DFT results

[r2SCAN meta-GGA] amorphous ZrFe (atomic ratio Zr:Fe = 72:28) (remark: a learned potential made the glass): mass density = 6.810 g/cm^3, average atomic coordination = 12.344, average distance between bonded atoms = 3.049 Å, energy of formation from the elements = 0.102 eV per atom
[r2SCAN+rVV10] P21/m MoTe2(001) on R-3 BaSnF6(11-20) (remark: this method failed a lab check: work of separation): work of separation (WoS) = 0.23 J/m²
[r2SCAN meta-GGA] HfTa3N6 [P2_1/m, monoclinic]: stiffness matrix element C11 = 507 GPa, stiffness matrix element C12 = 158 GPa, stiffness matrix element C13 = 215 GPa, stiffness matrix element C22 = 577 GPa, stiffness matrix element C23 = 174 GPa, stiffness matrix element C33 = 524 GPa
[DFT (PBEsol)] CrSi2 [P4/mmm] (remark: not the ground state): net spin moment = 0.48 μ_B/atom
[r2SCAN+rVV10] tetragonal Ti4O5(100) on a cubic PbSe(100) substrate (remark: this method failed a lab check: work of separation): work of separation (WoS) = 1.33 J/m²
[r2SCAN+rVV10] monoclinic As2S3(010) on a monoclinic XeF4(10-2) substrate: work of separation (WoS) = 0.15 J/m², shortest nearest-neighbor distance across the interface = 2.94 Å, interface dipole = -0.17 eV
[r2SCAN+rVV10] Ba3As2S8 [P-3m1]: dE_g/dP = -56.4 meV/GPa, theoretical dE_g/d ln V = 2.14 eV, theoretical logarithmic volume derivative of the minimum direct bandgap = 2.13 eV, bulk modulus (K) = 38.0 GPa
[r2SCAN meta-GGA] ZrNi2B2 [I4/mmm, tetragonal]: Drude plasma energy ħΩ_p = 4.81 eV, rms electron group velocity at EF = 4.05 ×10⁵ m/s, electrical resistivity times electron MFP = 9.96 ×10⁻¹⁶ Ω m², ωp,min = 3.83 eV, maximum plasma frequency = 6.33 eV, ρλ along the most favorable axis = 6.54 ×10⁻¹⁶ Ω m²
[r2SCAN+U] VOF [P21], at 600 K: percentage ratio of third-order to harmonic forces under classical thermal sampling = 22, percentage contribution of four-phonon processes to the scattering of heat-carrying phonons = 8, coherence contribution to lattice thermal conductivity in percent = 14
[HSE06 hybrid DFT] In4NP2Sb [P3m1, trigonal], P3m1 ordered phase, 20% dissimilar pairs: theoretical E_gap = 0.00 eV
[r2SCAN+rVV10] Bi(HSeO3)(SeO3) [Cmc21]: closest H–O contact distance = 0.97 Å, closest Se–O contact distance = 1.68 Å, closest Bi–O contact distance = 2.18 Å
[HSE06+D3] C2ClNO [P-1, triclinic], at 1 GPa: theoretical lowest direct bandgap = 4.986 eV